Tl2RhCl6 in No. 148; r²SCAN+rVV10; energy above hull: 23 meV/atom; cohesive energy: 3.08 eV/atom; states at Fermi level: 0.54 per eV per atom; unenhanced Sommerfeld coefficient: 11.52 mJ/(mol K²); density: 5.49 g/cm³; formation energy with spin-orbit coupling: -0.999 eV/atom
melt-quenched amorphous IGZO (In:Zn:Ga = 59:27:14); r²SCAN+rVV10 (remark: a learned potential made the glass); vibrational entropy at 300 K: 2.69 k_B per atom; zero-point energy: 60.5 meV/atom
Ni5RhTe12 in No. 12; r²SCAN+rVV10; energy above hull: 10 meV/atom; cohesive energy: 3.63 eV/atom; states at Fermi level: 0.46 per eV per atom; unenhanced Sommerfeld coefficient: 19.4 mJ/(mol K²); density: 7.50 g/cm³; formation energy with spin-orbit coupling: -0.274 eV/atom
L21 ZrCo2Al, (110) slab, 4.2 Å film; PBEsol+DMFT; electronic heat capacity coefficient γ: 7.628 mJ/(mol K²)
Ni3Sn2 with Ag on 6 of 12 Ni sites; DFT-r2SCAN (remark: it fails the test of stability); volume change on forming from the elements: -8.07 %; heat of formation: -0.0772 eV/atom; energy above competing phases: 0.094 eV/atom
Ba2CuRuO6 in No. 139; DFT-r2SCAN; energy above hull: 51 meV/atom; cohesive energy: 5.00 eV/atom; states at Fermi level: 0.54 per eV per atom; unenhanced Sommerfeld coefficient: 12.8 mJ/(mol K²); density: 6.77 g/cm³
YCuAl4Ge2 in R-3m; DFT-r2SCAN; energy above hull: 0.0 meV/atom; cohesive energy: 4.19 eV/atom; states at Fermi level: 0.16 per eV per atom; unenhanced Sommerfeld coefficient: 2.96 mJ/(mol K²); density: 4.49 g/cm³
doubly substituted Cu3Sb (Cu → Pt at 4 of 18 Cu sites, Sb → Bi at 1 of 6 Sb sites); DFT-r2SCAN (remark: it fails the test of stability); volume change on forming from the elements: -10.2 %; heat of formation: -0.0202 eV/atom; energy above competing phases: 0.19 eV/atom
LaMgPt2Al2 in No. 164; DFT-r2SCAN; energy above hull: 16 meV/atom; cohesive energy: 5.06 eV/atom; states at Fermi level: 0.52 per eV per atom; unenhanced Sommerfeld coefficient: 7.38 mJ/(mol K²); density: 8.49 g/cm³; formation energy with spin-orbit coupling: -1.019 eV/atom
CsIOF4 in No. 62; DFT-r2SCAN; vibrational entropy (50 K): 50.4 J/(mol K); vibrational entropy (100 K): 106.4 J/(mol K); vibrational entropy (200 K): 186.2 J/(mol K); vibrational entropy (298 K): 242.9 J/(mol K); vibrational entropy (600 K): 354.2 J/(mol K); vibrational entropy (1000 K): 441.0 J/(mol K)
SrGe7N10 in No. 7, element: Sr; a learned potential, harmonic, at constant volume, without any electrons' part, on a structure that the potential relaxed and DFT didn't; harmonic heat capacity at 298 K by a learned potential: 302 J/(mol K)
NbSi3C4 in P3m1; PBEsol+DMFT; electronic heat capacity coefficient γ: 6.600 mJ/(mol K²)